Computed values

Crystal  Space group  Theory  Remark  ΔHf [eV/atom]
Mg2GeO4  Pnma  DFT-r2SCAN  -  -2.55
La2TiN2Te2  I4/mmm  DFT-PBEsol  -  -1.60
Ba4CoI2O12  R-3m  DFT-r2SCAN  -  -1.81
K2ZnF4  I4/mmm  DFT-r2SCAN  -  -2.87
Ca2MoO5  C2  LAK  doubtful: it includes the strain energy of another functional's geometry  -2.87
TiFePt14  P4/mmm  DFT-r2SCAN  -  -0.33
Zr2Mo2CN  P2/m  r2SCAN+D3(BJ)  -  -0.72
P2S2Se  Immm  DFT-PBEsol  -  0.03